DFT results

r2SCAN meta-GGA predicts that YVFe11 (Imm2, No. 44) has an Y-site V_zz of 2.21 ×10²¹ V/m², an Y-site field-gradient asymmetry parameter of 0.03, a V-site V_zz of -2.34 ×10²¹ V/m², a V-site field-gradient asymmetry parameter of 0.27, a modulus of the vanadium nuclear quadrupole coupling e²Qq/h of 2.94 MHz and a highest NQR transition frequency for V of 0.625 MHz. r2SCAN meta-GGA gives Sr2Ti2As2OF2 (I4/mmm, No. 139) an O-site V_zz of -0.83 ×10²¹ V/m², an O-site field-gradient asymmetry parameter of 0.10, a modulus of the oxygen nuclear quadrupole coupling e²Qq/h of 0.514 MHz, a highest NQR transition frequency for O of 0.154 MHz, a F-site V_zz of 0.99 ×10²¹ V/m² and a F-site field-gradient asymmetry parameter of 0.00. r2SCAN meta-GGA predicts that HfZrBiAs (P-3m1, No. 164) has a Hf-site V_zz of -5.60 ×10²¹ V/m², a Hf-site field-gradient asymmetry parameter of 0.00, a modulus of the hafnium nuclear quadrupole coupling e²Qq/h of 457 MHz, a highest NQR transition frequency for Hf of 97.9 MHz, a Zr-site V_zz of -1.57 ×10²¹ V/m² and a Zr-site field-gradient asymmetry parameter of 0.00. r2SCAN+rVV10 predicts that Cs2Li2NpS4 (C2/m) has a Cs-site V_zz of -7.91 ×10²¹ V/m², a Cs-site field-gradient asymmetry parameter of 0.05, a modulus of the cesium nuclear quadrupole coupling e²Qq/h of 0.656 MHz, a highest NQR transition frequency for Cs of 0.141 MHz, a Li-site V_zz of -0.056 ×10²¹ V/m² and a Li-site field-gradient asymmetry parameter of 0.94. r2SCAN meta-GGA predicts that Sc8Co2In (C2/m, No. 12) has a Co-site V_zz of 4.63 ×10²¹ V/m², a Co-site field-gradient asymmetry parameter of 0.45, a modulus of the cobalt nuclear quadrupole coupling e²Qq/h of 47.1 MHz, a highest NQR transition frequency for Co of 9.87 MHz, an In-site V_zz of 3.65 ×10²¹ V/m² and an In-site field-gradient asymmetry parameter of 0.26. r2SCAN+rVV10 predicts that C10H7NS (P-1, No. 2) has a N-site V_zz of -7.77 ×10²¹ V/m², a N-site field-gradient asymmetry parameter of 0.30, a modulus of the nitrogen nuclear quadrupole coupling e²Qq/h of 3.84 MHz, a highest NQR transition frequency for N of 3.17 MHz, a S-site V_zz of 17.4 ×10²¹ V/m² and a S-site field-gradient asymmetry parameter of 0.74. r2SCAN meta-GGA gives YNiRhGa2 (I-4m2, No. 119) an Y-site V_zz of -3.99 ×10²¹ V/m², an Y-site field-gradient asymmetry parameter of 0.00, a Ni-site V_zz of -0.29 ×10²¹ V/m², a Ni-site field-gradient asymmetry parameter of 0.00, a modulus of the nickel nuclear quadrupole coupling e²Qq/h of 1.14 MHz and a highest NQR transition frequency for Ni of 0.572 MHz. r2SCAN meta-GGA gives Ir2ZnSn (I4/mmm, No. 139) a Zn-site V_zz of -1.91 ×10²¹ V/m², a Zn-site field-gradient asymmetry parameter of 0.00, a modulus of the zinc nuclear quadrupole coupling e²Qq/h of 5.65 MHz, a highest NQR transition frequency for Zn of 1.69 MHz, a Sn-site V_zz of -4.62 ×10²¹ V/m² and a Sn-site field-gradient asymmetry parameter of 0.00. r2SCAN+rVV10 predicts that CsCdH (Cmcm) has a Cs-site V_zz of 5.84 ×10²¹ V/m², a Cs-site field-gradient asymmetry parameter of 0.15, a modulus of the cesium nuclear quadrupole coupling e²Qq/h of 0.485 MHz, a highest NQR transition frequency for Cs of 0.104 MHz, a Cd-site V_zz of 17.4 ×10²¹ V/m² and a Cd-site field-gradient asymmetry parameter of 0.30. r2SCAN+U gives BiFeO4 (I41md, No. 109) a Bi-site V_zz of -13.1 ×10²¹ V/m², a Bi-site field-gradient asymmetry parameter of 0.10, a modulus of the bismuth nuclear quadrupole coupling e²Qq/h of 134 MHz, a highest NQR transition frequency for Bi of 22.3 MHz, a Fe-site V_zz of 2.48 ×10²¹ V/m² and a Fe-site field-gradient asymmetry parameter of 0.57. r2SCAN+rVV10 gives MgSnAsP (I212121) an As-site V_zz of -21.4 ×10²¹ V/m², an As-site field-gradient asymmetry parameter of 0.67, a modulus of the arsenic nuclear quadrupole coupling e²Qq/h of 161 MHz, a highest NQR transition frequency for As of 86.2 MHz, a P-site V_zz of -8.49 ×10²¹ V/m² and a P-site field-gradient asymmetry parameter of 0.75. r2SCAN+rVV10 predicts that C21H21ClO3Sn (R3) has a Sn-site V_zz of 34.7 ×10²¹ V/m², a Sn-site field-gradient asymmetry parameter of 0.00, an O-site V_zz of 17.3 ×10²¹ V/m², an O-site field-gradient asymmetry parameter of 0.70, a modulus of the oxygen nuclear quadrupole coupling e²Qq/h of 10.7 MHz and a highest NQR transition frequency for O of 2.97 MHz. r2SCAN meta-GGA predicts that Hf2TaCo2 (Immm, No. 71) has a Hf-site V_zz of -8.74 ×10²¹ V/m², a Hf-site field-gradient asymmetry parameter of 0.98, a modulus of the hafnium nuclear quadrupole coupling e²Qq/h of 712 MHz, a highest NQR transition frequency for Hf of 137 MHz, a Ta-site V_zz of 31.1 ×10²¹ V/m² and a Ta-site field-gradient asymmetry parameter of 0.19. r2SCAN meta-GGA gives Zr3NbAl2C2 (P3m1) a Nb-site V_zz of -0.55 ×10²¹ V/m², a Nb-site field-gradient asymmetry parameter of 0.00, a modulus of the niobium nuclear quadrupole coupling e²Qq/h of 4.24 MHz and a highest NQR transition frequency for Nb of 0.706 MHz. r2SCAN meta-GGA predicts that Mg5AuZn2 (I4/mcm) has a Zn-site V_zz of -4.10 ×10²¹ V/m², a Zn-site field-gradient asymmetry parameter of 0.11, a modulus of the zinc nuclear quadrupole coupling e²Qq/h of 12.1 MHz and a highest NQR transition frequency for Zn of 3.61 MHz. r2SCAN+U predicts that Sr2NiNbO6 (C2/m) has a Sr-site V_zz of -0.90 ×10²¹ V/m², a Sr-site field-gradient asymmetry parameter of 0.46, a modulus of the strontium nuclear quadrupole coupling e²Qq/h of 6.64 MHz, a highest NQR transition frequency for Sr of 1.09 MHz, a Ni-site V_zz of 0.35 ×10²¹ V/m² and a Ni-site field-gradient asymmetry parameter of 0.23. r2SCAN+U predicts that Ni3Sb4O6F6 (I-43m, No. 217) has a Ni-site V_zz of -3.70 ×10²¹ V/m², a Ni-site field-gradient asymmetry parameter of 0.00, a modulus of the nickel nuclear quadrupole coupling e²Qq/h of 14.5 MHz, a highest NQR transition frequency for Ni of 7.24 MHz, a Sb-site V_zz of -38.8 ×10²¹ V/m² and a Sb-site field-gradient asymmetry parameter of 0.00. r2SCAN meta-GGA gives SrAu4Sn (C2/m, No. 12) a Sr-site V_zz of -4.96 ×10²¹ V/m², a Sr-site field-gradient asymmetry parameter of 0.14, a modulus of the strontium nuclear quadrupole coupling e²Qq/h of 36.6 MHz, a highest NQR transition frequency for Sr of 6.09 MHz, a Sn-site V_zz of -6.21 ×10²¹ V/m² and a Sn-site field-gradient asymmetry parameter of 0.70. r2SCAN meta-GGA gives NbMoCo (Fddd, No. 70) a Nb-site V_zz of 7.05 ×10²¹ V/m², a Nb-site field-gradient asymmetry parameter of 0.71, a modulus of the niobium nuclear quadrupole coupling e²Qq/h of 54.5 MHz, a highest NQR transition frequency for Nb of 8.71 MHz, a Mo-site V_zz of -5.33 ×10²¹ V/m² and a Mo-site field-gradient asymmetry parameter of 0.63. r2SCAN meta-GGA gives Hf2RuRh (Pmma) a Ru-site V_zz of 0.55 ×10²¹ V/m², a Ru-site field-gradient asymmetry parameter of 0.58, a modulus of the ruthenium nuclear quadrupole coupling e²Qq/h of 6.10 MHz, a highest NQR transition frequency for Ru of 1.73 MHz, a Rh-site V_zz of 0.98 ×10²¹ V/m² and a Rh-site field-gradient asymmetry parameter of 0.27. r2SCAN meta-GGA gives K3AgF4 (I4/mmm) an Ag-site V_zz of -5.73 ×10²¹ V/m² and an Ag-site field-gradient asymmetry parameter of 0.00. r2SCAN meta-GGA gives MgIr2Si (P4/mmm, No. 123) a Mg-site V_zz of -0.03 ×10²¹ V/m² and a Si-site field-gradient asymmetry parameter of 0.00. r2SCAN meta-GGA predicts that Rb2Zn2OS2 (C2/m, No. 12) has a Rb-site V_zz of -2.30 ×10²¹ V/m², a Rb-site field-gradient asymmetry parameter of 0.94, a modulus of the rubidium nuclear quadrupole coupling e²Qq/h of 7.42 MHz, a highest NQR transition frequency for Rb of 4.22 MHz, a Zn-site V_zz of -5.89 ×10²¹ V/m² and a Zn-site field-gradient asymmetry parameter of 0.62. r2SCAN meta-GGA gives LaMnFeC2 (I-4m2, No. 119) a La-site V_zz of -18.4 ×10²¹ V/m², a La-site field-gradient asymmetry parameter of 0.00, a modulus of the lanthanum nuclear quadrupole coupling e²Qq/h of 91.8 MHz, a highest NQR transition frequency for La of 19.7 MHz, a Mn-site V_zz of 4.14 ×10²¹ V/m² and a Mn-site field-gradient asymmetry parameter of 0.00. r2SCAN+rVV10 gives FrNbS4 (C2/c, No. 15) a Fr-site V_zz of -9.00 ×10²¹ V/m², a Fr-site field-gradient asymmetry parameter of 0.68, a Nb-site V_zz of -3.64 ×10²¹ V/m², a Nb-site field-gradient asymmetry parameter of 0.65, a modulus of the niobium nuclear quadrupole coupling e²Qq/h of 28.1 MHz and a highest NQR transition frequency for Nb of 4.53 MHz. r2SCAN meta-GGA predicts that Pb2BiVO6 (Pnma) has a Bi-site V_zz of -33.1 ×10²¹ V/m², a Bi-site field-gradient asymmetry parameter of 0.77, a modulus of the bismuth nuclear quadrupole coupling e²Qq/h of 338 MHz, a highest NQR transition frequency for Bi of 53.5 MHz, a V-site V_zz of -3.34 ×10²¹ V/m² and a V-site field-gradient asymmetry parameter of 0.45. r2SCAN meta-GGA gives CaCuZn3 (Cmcm) a Ca-site V_zz of -1.60 ×10²¹ V/m², a Ca-site field-gradient asymmetry parameter of 0.09, a modulus of the calcium nuclear quadrupole coupling e²Qq/h of 1.58 MHz, a highest NQR transition frequency for Ca of 0.339 MHz, a Cu-site V_zz of -3.27 ×10²¹ V/m² and a Cu-site field-gradient asymmetry parameter of 0.37. r2SCAN+U+rVV10 gives CsCrCl3 (C2/c) a Cs-site V_zz of 4.51 ×10²¹ V/m², a Cs-site field-gradient asymmetry parameter of 0.01, a modulus of the cesium nuclear quadrupole coupling e²Qq/h of 0.374 MHz, a highest NQR transition frequency for Cs of 0.080 MHz, a Cr-site V_zz of -6.88 ×10²¹ V/m² and a Cr-site field-gradient asymmetry parameter of 0.37. r2SCAN meta-GGA gives Ni2PdSi4 (R-3m, No. 166) a Ni-site V_zz of 0.30 ×10²¹ V/m², a Ni-site field-gradient asymmetry parameter of 0.00, a modulus of the nickel nuclear quadrupole coupling e²Qq/h of 1.16 MHz, a highest NQR transition frequency for Ni of 0.579 MHz, a Pd-site V_zz of -12.0 ×10²¹ V/m² and a Pd-site field-gradient asymmetry parameter of 0.00. r2SCAN meta-GGA gives TbRe2SiC (Cmcm) a Re-site V_zz of 15.9 ×10²¹ V/m², a Re-site field-gradient asymmetry parameter of 0.70, a modulus of the rhenium nuclear quadrupole coupling e²Qq/h of 745 MHz, a highest NQR transition frequency for Re of 207 MHz, a Si-site V_zz of 1.75 ×10²¹ V/m² and a Si-site field-gradient asymmetry parameter of 0.40. r2SCAN+U predicts that SrBiCoRuO6 (Pc, No. 7) has a Ru-site V_zz of -1.02 ×10²¹ V/m², a Ru-site field-gradient asymmetry parameter of 0.77, a modulus of the ruthenium nuclear quadrupole coupling e²Qq/h of 11.4 MHz and a highest NQR transition frequency for Ru of 3.12 MHz. r2SCAN meta-GGA gives MgPtAl5 (P4/mmm, No. 123) a Mg-site V_zz of 0.78 ×10²¹ V/m², a Mg-site field-gradient asymmetry parameter of 0.00, a modulus of the magnesium nuclear quadrupole coupling e²Qq/h of 3.77 MHz and a highest NQR transition frequency for Mg of 1.13 MHz.